| Compound | Space group | Method | Cell volume V [Å³] | Number of formula units Z |
|---|---|---|---|---|
| In₂MoO₆Ti | P4/mmm | DFT (PBE) | 124.9 | 1 |